Calculated properties

When LiCd2GaTe4 in I-42m is calculated with SevenNet-0 (machine-learned potential), the bulk elastic modulus is 28 GPa. When Ba2LaZrO6 in C2/m is calculated with DFT (r2SCAN), the atomic volume is 16.8 A^3/atom. We ran r²SCAN+rVV10 on SiTeCl in C2/m and found that its atomic volume is 30.7 A^3/atom. When C28H26N4O8 in P-1 is calculated with r²SCAN+rVV10, the C 2p PDOS per atom integrated over occupied states is 2.7, the mean energy of the filled carbon 2p states measured from the valence band edge is -4.75 eV, the H 1s PDOS per atom integrated over occupied states is 0.7, the mean energy of the filled hydrogen 1s states measured from the valence band edge is -5.54 eV, the O 2p PDOS per atom integrated over occupied states is 4.7 and the mean energy of the filled oxygen 2p states measured from the valence band edge is -3.17 eV. When Ru3IrGeSi3 in R3 is calculated with PET-OMat-S (machine-learned potential), the single-crystal elastic constant C44 is 59.52 GPa, the Hill-averaged Poisson ratio is 0.325, the aggregate compressional wave velocity VP is 5.119 km/s, the polycrystalline shear wave velocity is 2.608 km/s and the Debye temperature (elastic) is 363.0 K. When ZnZrN in P4/nmm is calculated with DFT (r2SCAN), the E_f is -1.26 eV/atom. When C12H10CuN2O8 in P-1 is calculated with hybrid DFT (HSE06), the calculated Eg (direct) is 2.96 eV. When Cr3Si-type Mo3Al ((111)-plane biaxial strain: +1.5%) is calculated with EAM (force field), the ΔE vs. the undeformed cell is 7.697 meV per atom and the average in-plane normal stress (+ tensile, − compressive) is 4.983 GPa. We ran DFT-PBEsol on a neutral Fe-site vacancy (VFe) in MgFeIr2 in Fm-3m (32-atom supercell) and found that its average DOS within approximately ±0.4 eV of the Fermi level is 0.715 states/eV per atom, its spin polarization ratio near the Fermi energy is 39.72 %, its total magnetic moment per cell is 26.46 μ_B and its maximum local spin moment is 3.054 μ_B. We ran r²SCAN+rVV10 on Rb3Ag2CeCl9 in P-3m1 and found that its electron density-of-states effective mass is 30 m₀, its effective density of states at the conduction band edge at 300 K is 4.2e+21 per cm³, its energy distance from the lowest conduction band to the next is 0.23 eV, its hole effective mass is 5.3 m₀, its mdh* is 7.9 m₀ and its Nv at 300 K is 5.6e+20 per cm³. When Nb3Si (Pm-3n) is measured, the Debye temperature is 310 K (A15). When A15 Nb3Si in Pm-3n is calculated with DFT (r2SCAN) (remark: metallic, and in good metals electrons carry most of the heat), the electronic thermal conductivity from the Wiedemann–Franz law at 300 K is 6.5 W/m-K, the Pugh's ductility index (B/G) is 2.40, the compressional wave velocity is 6.12 km/s, the transverse sound velocity is 3.17 km/s, the average sound speed v_avg is 3.55 km/s, the Debye temperature θD is 414 K and the κL,min is 1.1 W/m-K. We ran r²SCAN with spin–orbit coupling on electrons in K4BaU3O12 in Im-3m (remark: The undoped crystal's own electrons and holes change the coefficient by 10 μV/K or more up to 10¹⁸ per cm³ at 900 K, and the second set's often at heavier doping and lower temperature too. Those values hang on the gap, and on giving electrons and holes the same relaxation time. r2SCAN usually makes a gap too narrow; The electrons are so heavy that they may hop rather than move in bands, which the calculation assumes) and found that its peak thermoelectric power factor per relaxation time at 300 K is 2.9 ×10¹⁰ W/(m K² s), its peak thermoelectric power factor per relaxation time at 600 K is 4.0 ×10¹⁰ W/(m K² s) and its peak thermoelectric power factor per relaxation time at 900 K is 5.1 ×10¹⁰ W/(m K² s). We ran DFT (r2SCAN) on Mg4RhPtSn2 in P-6m2 and found that its shear modulus is 46.4 GPa, its E-modulus is 119 GPa, its Poisson's ratio (μ) is 0.29, its theoretical density is 6.79 g/cm^3, its modulus of hydrostatic compression is 89.3 GPa and its universal anisotropy index A^U is 0.57. When Mg2Pd2Pt4B in I4/mmm is calculated with DFT (r2SCAN), the real part of the dielectric function at 633 nm is -13 and the imaginary part of the dielectric function at 633 nm is 31. We ran DFT (r2SCAN) on Ba2Zn4Ge3Si in P-4m2 and found that its plasma energy ħω_p is 4.75 eV, its rms band velocity at the Fermi level is 8.61 ×10⁵ m/s, its bulk resistivity × electron mean free path is 21.1 ×10⁻¹⁶ Ω m², its minimum plasma frequency is 2.00 eV, its Drude plasma energy (maximum over directions) is 5.64 eV and its product of bulk resistivity and mean free path (ρ0λ) along the optimal axis is 15.6 ×10⁻¹⁶ Ω m². We ran r²SCAN+rVV10 with HSE06 band edges on a S-site vacancy (VS) in ordered Hf0.75Zr0.25S2 in R-3m (Wyckoff position 18h (0.17, 0.83, 0.09), at the chemical potential limit most favourable to the defect) (remark: further charges may be stable) and found that its E_f(q = +2, EF = E_VBM) is -0.52 eV, its E_f(q = +1, EF = E_VBM) is 1.09 eV and its E_f(q = 0, EF = E_VBM) is 2.77 eV. We ran DFT (r2SCAN) on ScZr4Rh in C2/m and found that its Sc 3d PDOS per atom integrated over occupied states is 1.7, its mean energy of the filled scandium 3d states measured from the Fermi level is -1.43 eV, its Zr 4d PDOS per atom integrated over occupied states is 3.1, its mean energy of the filled zirconium 4d states measured from the Fermi level is -1.66 eV, its Rh 4d PDOS per atom integrated over occupied states is 8.3 and its mean energy of the filled rhodium 4d states measured from the Fermi level is -3.14 eV. When NbV3Cr2Co2 in I4mm is calculated with BEEF-vdW, the average DOS within approximately ±0.4 eV of the Fermi level is 0.973 states/eV per atom, the spin polarization ratio near the Fermi energy is 25.69 %, the maximum local spin moment is 0.978 μ_B and the mixing enthalpy with respect to P4/mmm V2CrCo and P4/mmm Nb2CrCo is 23.19 meV per atom. When cesium hexafluoroscandate in Fm-3m (in the unit cell of Cs3TbF6) is calculated with HSE06+SOC, the calculated electronic band gap is 7.95 eV. We ran r²SCAN+rVV10 on C22H30O4S2Si2 in P-1 and found that its electron density-of-states effective mass is 9.1 m₀, its effective density of states at the conduction band edge at 300 K is 6.9e+20 per cm³, its energy distance from the lowest conduction band to the next is 0.49 eV, its mdh* is 16 m₀, its Nv at 300 K is 1.6e+21 per cm³ and its energy separation between the two highest valence bands is 0.60 eV. We ran DFT (r2SCAN) on PbB2SnO6 in R-3 (+1% strain applied along the [0001] axis) and found that its calculated electronic band gap is 4.06 eV. When the (010) facet of ordered GeTe0.5Se0.5 in Pmc2_1 (GeTe termination above GeSe, from the bulk band edges) is calculated with r²SCAN+rVV10, the valence band maximum below the vacuum level is 4.72 eV. We ran DFT (r2SCAN) on In2HfTeO8 in Cmmm and found that its E_hull is 78 meV per atom, its cohesive energy (E_coh) is 5.07 eV/atom, its theoretical density is 7.34 g/cm^3 and its ΔHf (incl. SOC) is -2.050 eV/atom. We ran DFT (r2SCAN) on strontium phosphide in C2/m and found that its highest Γ-point phonon frequency of the simulation cell is 289.7 cm-1.